Computed values

* Ag2MoO4 (Fd-3m): HSE06 volume of the unit cell 827.7 Å³, number of formula units Z 8
* PtTl2S2 (Pbam): r2SCANh unit cell volume 243.2 Å³, number of formula units Z 2
* NbCaBa2O6 (C2/m): r²SCAN volume of the conventional unit cell (Z = 2) 308.0 Å³
* CuAgCo (I4mm): LDA unit cell volume (6 atoms) 74.63 Å³
* delta′-Ti2N (I41/amd): CHGNet 0.3.0 (machine-learned potential) unit cell volume (12 atoms) 149.7 Å³
* α-molybdenum monoboride: r²SCAN conventional cell volume 164.8 Å³, number of formula units Z 8
* ScGaCO (P63mc): MS0 conventional cell volume 96.14 Å³, number of formula units Z 2, volume per atom 12.02 Å³
* VSiAs (Pnma): PBEsol volume of the conventional unit cell 167.6 Å³, number of formula units Z 4
* InLu3C (Pm-3m): WC unit cell volume (Z = 1) 104.9 Å³, volume per atom 20.98 Å³
* InB3SbAs3 (Pm): HSE06 unit cell volume (Z = 1) 142.8 Å³
* PtTiY (P4/nmm): r²SCAN unit cell volume (6 atoms) 129.2 Å³, volume per atom 21.54 Å³
* Ta2SbO6F3 (I222): PBEsol volume of the conventional unit cell (Z = 8) 1460 Å³
* AgLi2B (P-3m1): r²SCAN unit cell volume (8 atoms) 111.5 Å³, volume per atom 13.94 Å³
* Na2KSbO4 (I-42m): PBEsol cell volume V 260.9 Å³, number of formula units Z 2
* HfTiS4 (P-3m1): r2SCAN+rVV10 unit cell volume 125.0 Å³, number of atoms in the cell 6
* Rb2Cu2HfS4 (C222): HSE06 cell volume V (Z = 2) 449.3 Å³, volume per atom 24.96 Å³